DFT results

When interstitial H in BaPdS2 [Cmcm] (in the growth that favours it most) is calculated with r2SCAN+rVV10 with HSE06 band edges (remark: further charges may be stable), the formation energy (charge +1, Fermi level at VBM) is 0.44 eV, the formation energy (charge 0, Fermi level at VBM) is 1.44 eV, the formation energy (charge -1, Fermi level at VBM) is 2.84 eV and the formation energy (charge -2, Fermi level at VBM) is 4.56 eV.

When Y4C7 [P2_1/c, No. 14] (evaluated at temperature T = 600 K) is calculated with r2SCAN, the median mean free path of heat carriers is 18 nm, the median v_g (heat carriers) is 3.0 km/s and the median phonon scattering time for heat-carrying modes is 5.8 ps.

We ran HISS on IrHf5 [C2/m, No. 12] (at the lattice parameters of Ta5Ir) and found that its density of electronic states g(E) within roughly 0.2 eV on either side of the Fermi level is 0.839 states/eV per atom.

We ran PBEsol on Rb2SeCl4IBr [I4mm, No. 107] (shear strain of +2.25% between the [100] and [001] directions) and found that its strain energy is 0.381 meV atom⁻¹ and its shearing stress is 0.183 GPa.